formula  space group  method  remark  magnetic moment [μB per formula unit]
MoRh8  C2/m  r2SCAN meta-GGA  -  0.00
CsSbTeO6  P312  r2SCAN meta-GGA  -  0.00
Rb3MnBr5  I4/mcm  r2SCAN meta-GGA  the magnetic order is undecided  0.00
Mo3ReS4Se4  P3m1  PBE+D3(BJ)  -  0.48
KLi2PTe4  I-42m  r2SCAN+rVV10  -  0.00
Cu3Be2Ga3Te8  P-4  r2SCAN+rVV10  -  0.00
YZn2MoO6  P-1  r2SCAN meta-GGA  -  0.00
Ca2Bi2O5  P-1  HSE06 hybrid DFT  -  0.00
GaAlAsP  I212121  r2SCAN meta-GGA  -  0.00
Sc2OSe2  C2/m  r2SCAN meta-GGA  -  0.00
HfZrRuCo  F-43m  GGA-PBEsol  another spin order may be lower  0.84
NaBiZnO4  Pc  r2SCAN meta-GGA  -  0.00